Computed values

compound; space group; functional; result
Ir1 O7 P2; P-1; r²SCAN; "phonon cut-off frequency ν_max 1218 cm⁻¹; highest longitudinal-optic mode frequency at the Brillouin zone centre 1211 cm⁻¹; mean phonon frequency 522 cm⁻¹; Debye temperature from the mean phonon frequency 1002 K; widest gap in the phonon density of states 125 cm⁻¹; zero-point vibrational energy (ZPVE) 97.1 meV/atom"
Rb3Sc3HfSe8; R-3m; r2SCAN+rVV10; "phonon cut-off frequency ν_max 295 cm⁻¹; highest longitudinal-optic mode frequency at the Brillouin zone centre 295 cm⁻¹; mean phonon frequency 138 cm⁻¹; Debye temperature from the mean phonon frequency 265 K; widest gap in the phonon density of states 0 cm⁻¹; zero-point vibrational energy (ZPVE) 25.7 meV/atom"
ordered GaSb0.25As0.75; P-43m; r2SCAN+rVV10; "phonon cut-off frequency ν_max 273 cm⁻¹; highest longitudinal-optic mode frequency at the Brillouin zone centre 273 cm⁻¹; mean phonon frequency 172 cm⁻¹; Debye temperature from the mean phonon frequency 331 K; widest gap in the phonon density of states 0 cm⁻¹; zero-point vibrational energy (ZPVE) 32.1 meV/atom"
Gd2Sn2O7; Fd-3m; r²SCAN; "phonon cut-off frequency ν_max 752 cm⁻¹; mean phonon frequency 337 cm⁻¹; Debye temperature from the mean phonon frequency 647 K; widest gap in the phonon density of states 33 cm⁻¹; zero-point vibrational energy (ZPVE) 62.7 meV/atom; cv at 298 K 0.324 J/(g K)"